| crystal | space group | case | theory | remark | result |
|---|---|---|---|---|---|
| ordered Ba$_{0.5}$Ca$_{0.5}$NiSi | P4mm | - | r2SCAN+rVV10 | - | nearest neighbours (Ni–Si) 2.27 Å; nearest neighbours (Ca–Ni) 3.05 Å; nearest neighbours (Ba–Si) 3.32 Å |
| (111) MoV surface | Pm$\bar{3}$m | - | r²SCAN | - | surface energy 3.20 J/m2 |
| CsLiCdSe2 | I-4m2 | - | LAK | - | volume 29.8 Å³/atom |
| anti-rutile dititanium nitride | - | - | r²SCAN | without LO-TO splitting | highest zone-center phonon 642 cm-1 |
| Br$_8$CsGe$_2$La | P$\bar{1}$ | - | r2SCAN+rVV10 | - | electron density of states mass 2.3 m_e; effective density of conduction states at 300 K 8.9e+19 per cm³; distance to the next conduction band 0.18 eV; hole mass 2.4 m_e; hole density of states mass 3.2 m_e; effective density of valence states at 300 K 1.4e+20 per cm³ |
| PtRu$_2$Ti$_3$ | P4/mmm | - | r²SCAN | - | resistivity times mean free path along worst axis 25.2 ×10⁻¹⁶ Ω m² |
| As$_2$CaPd$_2$ | P4/mmm | - | r²SCAN | - | colour CIELAB (L*) 72; colour CIELAB (a*) -2; colour CIELAB (b*) 13; colour CIELAB (C*) 13 |
| Ba$_3$Fe$_2$O$_5$ | Immm | - | PBEsol | - | formation energy -2.06 eV/atom |
| AlN | Fd-3 | - | r²SCAN | - | magnetic moment 0.00 μB/atom |
| Cl$_8$NSc$_5$ | C2/m | - | r²SCAN | - | mean Bader basin volume (Sc) 10.7 Å³; mean Bader basin volume (N) 15.9 Å³; mean Bader basin volume (Cl) 27.5 Å³ |
| CNb$_2$Se$_2$ | R$\bar{3}$m | under biaxial strain of +2% in the (0001) plane, other dimensions fixed | rev-vdW-DF2 | - | theoretical band gap 0.00 eV |
| Br$_6$CeMgNa | P$\bar{3}$1c | - | HSE06 | - | sizes of the largest moments within atomic spheres (Ce) 0.99 μB |
| H$_4$Li$_3$Rh | Cmcm | - | r2SCAN + spin-orbit coupling | The undoped crystal's own electrons and holes change the coefficient by 10 μV/K or more up to 10¹⁹ per cm³ at 600 K and up to 10²⁰ at 900 K, and the second set's often at heavier doping and lower temperature too. Those values, of which some even have their sign reversed, hang on the gap, and on giving electrons and holes the same relaxation time. r2SCAN usually makes a gap too narrow. HSE06 gives these bands a gap of 1.00 eV | undoped Seebeck coefficient (300 K) -197 μV/K; undoped Seebeck coefficient (600 K) -73 μV/K; undoped Seebeck coefficient (900 K) -42 μV/K |
| C14H12InN5O8 | Aea2 | - | r2SCAN+rVV10 shifted to the HSE06 gap | - | onset of direct absorption at 1 per μm 4.38 eV; theoretical onset above band gap 0.09 eV; onset of direct absorption at 10 per μm 5.33 eV; direct absorption at 589 nm 0.00 per μm; efficiency of an ideal solar cell 0.5 μm thick by direct absorption 0.0 % |
| amorphous Y$_{40}$O$_{60}$ | - | Y-site Co, mean across sites | HSE06 | this method failed its lab check; a learned potential made the glass | effective correlation energy U (charge 0) 1.23 eV; effective correlation energy U (charge -1) 2.25 eV |
| Ag$_3$O$_4$Sb | C222$_1$ | - | r²SCAN | - | volume 13.9 Å³/atom |